Simulation summary

Task: estimate the r²SCAN+rVV10 result for K2NaPuBr6 in P21/c.
Answer: energy above the ground-state hull 28 meV per atom, cohesion energy 3.50 eV/atom, density 4.18 g cm⁻³ and ΔE_f with SOC -1.929 eV/atom

Q: What does r2SCAN meta-GGA give for CaPdZnSi2 in I-4m2?
A: The imaginary dielectric function ε_2 (interband only) at 0.5 eV is 19, the imaginary dielectric function ε_2 (interband only) at 0.75 eV is 28, the imaginary dielectric function ε_2 (interband only) at 1 eV is 25, the imaginary dielectric function ε_2 (interband only) at 1.25 eV is 14, the imaginary dielectric function ε_2 (interband only) at 1.5 eV is 9.5 and the imaginary dielectric function ε_2 (interband only) at 2 eV is 10.

Q: What does GGA-PBEsol give for Sc2Au2Cd3 in R-3m ((0001) plane strained biaxially by -3.6%)?
A: The average volume per atom is 19.2 Å^3/atom.

Task: estimate the r²SCAN with HSE06 band edges result for La3Sn7 on Si(110) (remark: this method failed its lab check).
Answer: Schottky barrier Φ_n 0.62 eV and Schottky barrier Φ_p 0.50 eV

Q: What does r2SCAN meta-GGA give for BaCaSiO4 in P21/m?
A: The B/G ratio is 2.63, the compressional wave velocity is 4.93 km/s, the transverse sound velocity is 2.48 km/s, the average elastic wave velocity v_m is 2.78 km/s, the Debye temperature is 335 K and the glass limit of κ_lat is 0.90 W/mK.

Task: estimate the r²SCAN+rVV10 result for Rb2Ba3Cu2Sb2S10 in C2/m.
Answer: energy above the ground-state hull 0.0 meV per atom, cohesion energy 4.04 eV/atom, density 4.36 g cm⁻³ and ΔE_f with SOC -1.249 eV/atom

Task: estimate the GGA-PBEsol result for LaPtPdIn in R3m.
Answer: N(E) within ~0.2 eV of E_F 0.507 states/eV per atom, average Fermi velocity 5.631 10⁵ m/s, Hill-averaged shear modulus G_H 34.28 GPa, modulus of elasticity (Hill average) 91.38 GPa, C11 163.4 GPa and C12 86.14 GPa

Q: What does r²SCAN+rVV10 give for Ba3Sn2Sb2 in C2/m?
A: The K_0 is 35 GPa.

Q: What does r²SCAN with HSE06 band edges give for a F vacancy defect in BaAl(BO3)F2 in P-62c (under the most favorable growth conditions for the defect) (remark: further charges may be stable)?
A: The energy of defect formation with the Fermi level at the gap centre is -0.06 eV.

Q: What does r2SCAN meta-GGA give for Sr2Al3 in Fdd2 (on the lattice of Ca2Al3)?
A: The λ_ep is 0.668 and the mean free path l_e of conduction electrons at room temperature is 2.710 nm.

Task: estimate the r2SCAN meta-GGA result for KCu3Se2 in C2/m.
Answer: K_0 43 GPa

Q: What does r²SCAN+rVV10 with HSE06 band edges give for Fm-3m PrH2(110) on Pmc21 InGaN2(100) [wurtzite (11-20)] (remark: this method failed a lab check: a barrier's change between two metals on one substrate; 4f levels left out)?
A: The Schottky barrier Φ_n is -0.148 eV and the Schottky barrier Φ_p is 1.74 eV.

Q: What does r²SCAN+rVV10 give for P63/mmc Pr(0001) on P63/mmc Cr2AlC(0001)?
A: The work of separation is 3.16 J/m², the shortest interatomic distance across the interface is 2.65 Å and the interfacial contact potential is -1.36 eV.

Q: What does PBEsol+DMFT give for CoAg5 in P4/mmm?
A: The largest paramagnetic-state d-shell local moment at long times is 1.785 Bohr magnetons and the maximum instantaneous local moment of a d shell is 1.915 Bohr magnetons.

Q: What does BEEF-vdW give for Nb7Ge in F4132 (compare: mixture)?
A: The DFT formation energy E_form (BEEF-vdW) is -0.158 eV/atom, the BEEF-vdW ensemble spread in E_form is 0.061 eV/atom, the ensemble spread of the energy of decomposition into competing phases is 25 meV per atom and the ensemble probability of stability against decomposition into its competing phases is 50 %.

Q: What does r2SCAN meta-GGA give for the (100) surface of Ta3Ga2 in P4/mbm?
A: The E_vac − E_F is 4.06 eV.

Q: What does r2SCAN meta-GGA give for SrMg6Al2 in P4/mmm?
A: The average volume per atom is 24.2 Å^3/atom.

Q: What does r²SCAN+U give for Ba2NdUO6 in C2/m (remark: 4f levels left out)?
A: The energy above the ground-state hull is 0.0 meV per atom, the density is 7.22 g cm⁻³ and the total magnetic moment μ_tot excluding 4f electrons is 0.00 μB per formula unit.

Q: What does r2SCAN meta-GGA give for Zr4Mo3 in P6/mmm?
A: The mean atoms-in-molecules (AIM) charge on Zr is 0.72 e and the mean atoms-in-molecules (AIM) charge on Mo is -0.96 e.

Task: estimate the r2SCAN meta-GGA result for YSc6Zr in P-6m2.
Answer: elastic modulus c11 104 GPa, elastic modulus c12 43.8 GPa, elastic modulus c13 32.3 GPa, elastic modulus c33 96.6 GPa and elastic modulus c44 34.9 GPa

Q: What does r²SCAN+rVV10 give for C20H14O2S2 in C2/c?
A: The VB1–VB2 splitting is 0.00 eV.

Task: estimate the r²SCAN with HSE06 band edges result for a Si-on-Mg antisite defect in orthorhombic MgSiN2 in Pna21.
Answer: ε(0/+2) − E_v 3.86 eV, E_c − ε(0/+2) 1.67 eV, ε(-1/0) − E_v 4.79 eV, E_c − ε(-1/0) 0.74 eV, ε(-2/-1) − E_v 5.00 eV and E_c − ε(-2/-1) 0.53 eV

Q: What does r2SCAN meta-GGA give for Y3Ni7Zn2 in R-3m?
A: The electronic DOS at the Fermi energy is 0.49 per eV per atom.

Task: estimate the r²SCAN and r²SCAN+rVV10 result for LiClO4·3H2O in P63mc (remark: signs depend on the cell's orientation).
Answer: purely electronic Pockels coefficient r33 0.29 pm/V, purely electronic Pockels coefficient r13 -0.22 pm/V and purely electronic Pockels coefficient r51 -0.23 pm/V

Q: What does r²SCAN+rVV10 give for BeS(111)B/CrI3(0001)?
A: The work of separation is 0.319 J/m², the shortest interatomic distance across the interface is 2.67 Å and the interfacial dipole energy is 0.994 eV.

Task: estimate the HSE06 hybrid DFT result for interstitial K in a-Al2HfO5 (remark: this method failed its lab check; a learned potential made the glass; the carrier often lies away from the defect).
Answer: standard deviation over sites of the +1/0 transition level above the valence band edge 0.40 eV

Task: estimate the HSE06+SOC result for the Ge–Mg0.1875Zn0.8125Se heterointerface on Ge(110) (remark: this method failed a lab check: barrier for electrons).
Answer: conduction-band edge of the second layer above that of the first layer 0.095 eV

Q: What does r2SCAN meta-GGA give for HfTiIr in Imma?
A: The per-atom electron population of the occupied Hf(5d) states is 3.0, the band center ε_5d − E_F of occupied Hf states is -2.09 eV, the per-atom electron population of the occupied Ti(3d) states is 2.9, the band center ε_3d − E_F of occupied Ti states is -1.94 eV, the per-atom electron population of the occupied Ir(5d) states is 7.9 and the band center ε_5d − E_F of occupied Ir states is -3.47 eV.

Task: estimate the r2SCAN meta-GGA result for Y3Pd4Al2 in C2/m.
Answer: imaginary dielectric function ε_2 (interband only) at 0.5 eV 102, imaginary dielectric function ε_2 (interband only) at 0.75 eV 55, imaginary dielectric function ε_2 (interband only) at 1 eV 29, imaginary dielectric function ε_2 (interband only) at 1.25 eV 22, imaginary dielectric function ε_2 (interband only) at 1.5 eV 17 and imaginary dielectric function ε_2 (interband only) at 2 eV 10

Q: What does r²SCAN+rVV10 give for ZnSnSb2 in Pmma?
A: The shear modulus G is 25 GPa and the E is 65 GPa.

Q: What does r2SCAN meta-GGA give for MgZn5SeTe5 in P3m1?
A: The harmonic average of the effective mass of holes over crystal directions is 0.288 m_0.

Q: What does r2SCAN meta-GGA give for AgAsOSe in P21?
A: The hydrostatic pressure coefficient of the energy gap is -41.7 meV/GPa, the computed ∂E_g/∂(ln V) is 0.84 eV, the computed hydrostatic deformation potential of the lowest direct gap (dE/d ln V) is 0.84 eV and the bulk modulus is 20.1 GPa.